Calculated properties

r²SCAN predicts that a neutral Sr vacancy in BaSrSiO4 (space group P21/m) (28-atom cell) has a mean outward shift of the defect site's first shell of neighbours of 0.167 Å and a largest shift of a host atom of 0.517 Å.

r2SCAN with HSE06 band edges predicts that a chlorine atom occupying an oxygen lattice site in YAM (YAM) (4e site, x = 0.19, y = 0.0, z = 0.61, in the growth limit that most favours the defect) has a formation energy with Fermi level in mid gap of -0.61 eV.

r²SCAN gives Pd5AgTe (palladium silver telluride) (space group P4/mmm) an electrons per atom (filled shells, Te 5p) of 3.9 and a band centre from the Fermi level (filled shells, Te 5p) of -5.10 eV.

HSE06+SOC predicts that electrons in CaIn2O4 (space group Pnma) has a highest power factor over relaxation time (300 K) of 2.2 ×10¹⁰ W/(m K² s), a highest power factor over relaxation time (600 K) of 6.1 ×10¹⁰ W/(m K² s) and a highest power factor over relaxation time (900 K) of 11 ×10¹⁰ W/(m K² s).

PET-OMat-S (machine-learned potential) predicts that intermetallic ScZrFeCo (space group P4mm) has a highest zone-centre vibration of the computed cell of 298.6 cm⁻¹.

HSE predicts that Y3AlO6 (yttrium aluminum oxide) (space group Cmc2_1) has a computed least direct gap of 6.22 eV and a computed band gap with spin-orbit coupling of 6.07 eV.

r2SCAN+D3(BJ) predicts that YSc5AlN7 (yttrium scandium aluminum nitride) (space group R3m) has a computed band gap of 0.39 eV.

r2SCAN+rVV10 predicts that Cs5AuO2(CO3) (space group Pmm2) has a hole mass (along a) of 0.79 m_e, a hole mass (along b) of 16 m_e and a hole mass (along c) of 26 m_e.